Simulation summary

According to r2SCAN, monoclinic SiO2 (C2/c) has a density of 2.94 g/cm³, an energy above competing phases of 29 meV/atom and a cohesive energy of 6.44 eV/atom. When SiO2 (cristobalite) is measured, the cohesive energy is 1845 kJ/mol. When SiO2 (hexagonal) is measured, the density is 2650 kg/m³ (298 K).